DFT results

We ran r2SCAN meta-GGA on Nb6IrAl [Pm-3, No. 200] and found that its E_f is -0.38 eV/atom.
We ran HSE06 hybrid DFT on Mg(HCO2)2 [P21/c, No. 14] and found that its calculated band gap Eg is 6.74 eV.
When VO2(OH) [Cc, No. 9] is calculated with r²SCAN+rVV10, the E_f is -2.04 eV/atom.
We ran r2SCAN meta-GGA on the (01-15) surface of Hf4CS [R3m] and found that its specific surface energy is 2.06 J/m².